Computed values

Compound	Space group	System	Theory	Remark	Result
Ba4CuAu3	Pmm2	-	r²SCAN	-	imaginary part of the dielectric constant due to interband transitions at 0.5 eV 29; imaginary part of the dielectric constant due to interband transitions at 0.75 eV 24; imaginary part of the dielectric constant due to interband transitions at 1 eV 18; imaginary part of the dielectric constant due to interband transitions at 1.25 eV 19; imaginary part of the dielectric constant due to interband transitions at 1.5 eV 15; imaginary part of the dielectric constant due to interband transitions at 2 eV 7.1
La2CuAl2	C2/m	-	r²SCAN	-	D(E_F) 0.72 per eV per atom
hexagonal hafnium diboride	-	-	r²SCAN	-	ħω_max 100 meV
CaFe3O(PO4)3	P21/m	-	r²SCAN+U	-	electron effective mass 3.90 m_0
Ba2SrCu	Cmcm	-	r²SCAN+rVV10	-	logarithmic volume derivative of the magnetic moment -0.78; incompressibility K 12.9 GPa
CuAu-type In0.5Ga0.5As	-	H-H pair (H_i–H_i), an ordered alloy	HSE	-	net spin moment at charge 0 0 μ_B
monoclinic Li4NiO6Sb	C2	-	r²SCAN+U shifted to the HSE06 gap	-	calculated absorption onset relative to the band gap 0.11 eV; direct optical absorption onset E_onset at 10 μm⁻¹ 2.52 eV; direct contribution to the absorption coefficient at 589 nm 0.00 per μm; photovoltaic efficiency limit of a 0.5 μm film from direct optical transitions 6.6 %
monoclinic Ca3Pd2Sr4	C2/m	-	r²SCAN	-	elastic modulus c44 7.1 GPa; elastic modulus c55 9.6 GPa; elastic modulus c66 16.4 GPa; elastic modulus c15 0.3 GPa; elastic modulus c25 0.9 GPa; elastic modulus c35 1.3 GPa
(100)-oriented tetragonal AlPb2Zr5 surface	I4/mcm	outermost layer Zr, subsurface Pb	r²SCAN	-	surface formation energy 1.45 J/m^2
monoclinic N6Y5Zr	C2/m	-	r²SCAN	-	energy above the lowest-energy combination of other phases -6 meV atom⁻¹
cubic AuLiTe	F-43m	-	optB88-vdW	-	ΔH_f -0.51 eV per atom
trigonal CuH6IrNa2	P-3m1	-	r²SCAN	-	m_e* (∥ ab) 0.63 m_0; m_e* along c 0.43 m_0
SnSi7	P-4m2	-	PET-MAD-S 1.6 (machine-learned potential)	-	mean phonon thermal conductivity κ_ph at a temperature of 300 K 43.49 W m⁻¹ K⁻¹; lattice thermal conductivity κ_⊥ (normal to c) at 300 K 52.86 W m⁻¹ K⁻¹; κ_L,c(300 K) 24.75 W m⁻¹ K⁻¹; Tr(κ_L)/3 at 300 K with zero isotopic mass variance 47.82 W m⁻¹ K⁻¹
rhombohedral Ac6O12Tc	R-3	-	HSE	-	size of the largest magnetic moment inside any technetium atomic sphere 0.58 μ_B
MnPt6In	P4/mmm	-	r²SCAN	-	Mn 3d projected DOS at the Fermi level (states/eV per Mn atom) 0.23; Pt 5d projected DOS at the Fermi level (states/eV per Pt atom) 0.86; In 5s projected DOS at the Fermi level (states/eV per In atom) 0.12; In 5p projected DOS at the Fermi level (states/eV per In atom) 0.12
film of 4H SiC (11-20) on trigonal SiO2 (10-10)	-	-	r²SCAN+rVV10	-	ideal work of separation (W_sep) 3.15 J/m^2; shortest interatomic distance across the interface 1.64 Å; interfacial dipole energy 0.41 eV
triclinic C17H8Br2F4O2	P-1	-	r²SCAN+rVV10 shifted to the HSE06 gap	-	calculated absorption onset relative to the band gap 0.39 eV; direct optical absorption onset E_onset at 10 μm⁻¹ 3.57 eV; direct contribution to the absorption coefficient at 589 nm 0.00 per μm; photovoltaic efficiency limit of a 0.5 μm film from direct optical transitions 6.1 %
orthorhombic O3PaRa	Pnma	-	r²SCAN	-	cell volume per atom 18.2 A^3/atom
orthorhombic CoTaTi	Fmmm	+1.5% biaxial strain in the (010) plane	r²SCAN	-	cell volume per atom 15.1 A^3/atom
rhombohedral GeSi13	R3	neutral H in an interstitial position (H_i), 28-atom cell, Si-rich	PET-OMAD-S (machine-learned potential)	-	formation energy E_f 1.24 eV
Ti4Al2CN	P-3m1	(0001) surface, ending in Al over Ti and N and, on the other side, ending in Ti over C	r²SCAN	-	mean E_surf 2.28 J/m^2; isotropic part of the mean tensile surface stress 2.5 N/m
orthorhombic GeSc3Te2	Fddd	-	r²SCAN	-	mean Bader effective charge Q_B of Sc 1.58 e; mean Bader effective charge Q_B of Ge -2.03 e; mean Bader effective charge Q_B of Te -1.36 e
tetragonal ordered Hf0.5Ti0.5Fe	P4/mmm	-	r²SCAN	-	400–700 nm absorption cross section per volume of a sphere in water in the small-particle limit 7.2 μm²/μm³; 700–1350 nm absorption cross section per volume of a sphere in water in the small-particle limit 3.1 μm²/μm³
Lu2(CN2)3	R-3c	-	r²SCAN	-	axial strain ε_a (%) at a volume strain of 1% 0.51; % change in c per 1% change in cell volume -0.03
orthorhombic indium gallium zinc oxide	Cmcm	H in an interstitial position (H_i)	HSE	-	E(+/0) - E_VBM 2.72 eV; E_CBM - E(+/0) 0.02 eV
orthorhombic IrLa2Mg4Pd	Amm2	-	GGA-PBEsol	-	lowest q = 0 optical phonon frequency ν_opt (minus sign if imaginary) 62.02 cm-1
rhombohedral Al3Zn5	R-3m	-	r²SCAN	-	principal EFG component V_zz at the Al site 0.62 ×10²¹ V/m²; EFG asymmetry (Al) 0.66; magnitude of the Al quadrupole coupling constant 2.20 MHz; highest Al NQR frequency 0.617 MHz
(001)-oriented orthorhombic Ga4NaPt2 surface	Pnma	-	r²SCAN	-	work function Φ 3.70 eV
trigonal CsO6TaTe	P312	-	r²SCAN	-	ΔH_f -2.06 eV per atom
Ni5CuAl4	P4/mmm	-	r²SCAN	-	bare conduction-electron plasma energy E_p 5.88 eV; lowest principal unscreened plasma frequency 4.77 eV; lowest plasmon excitation energy 17.57 eV; localized surface plasmon resonance quality factor −ε_1/ε_2 at 633 nm 0.48; percentage of solar radiation absorbed by an opaque slab 37 %; visible light transmittance of a 10 nm film 40 %
hexagonal Br5ClCs6	P-62m	-	AM05	doubtful: it includes the strain energy of another functional's geometry	mixing energy relative to CsCl and CsBr in the P63/mmc structure 1.871 meV atom⁻¹
Cu12Co2Te13	P1	-	r²SCAN	-	compression modulus 17 GPa